Computed values

Tl4GeSiSe6 in P1; r²SCAN+rVV10; cell volume V 345.2 Å³; number of formula units Z 1; volume per atom 28.77 Å³
Sr3SnSe in Pm-3m, #221; DFT-LDA; cell volume 181.8 Å³; number of atoms in the cell 5
Ni12Ag3Sn in P4/mmm; GGA-PBEsol; unit-cell volume (16 atoms) 192.6 Å³
BaSrZr2O6 in P4/mmm; GGA-PBE; unit cell volume 148.3 Å³; number of formula units Z 1; volume per atom 14.83 Å³
CsTe in Pbam, #55; r²SCAN; unit cell volume 367.5 Å³; number of atoms in the cell 8; volume per atom 45.94 Å³
TaTi3V6Cu2 in R3m; PET-OMAD-S (machine-learned potential); conventional cell volume (hexagonal axes) 504.3 Å³; number of atoms in the cell 36
Ti4CN3 in Cmmm, #65; r²SCAN; cell volume (Z = 2) 154.1 Å³
Sc2Ti5MoN8 in C2/m; r²SCAN; cell volume V (32 atoms) 317.8 Å³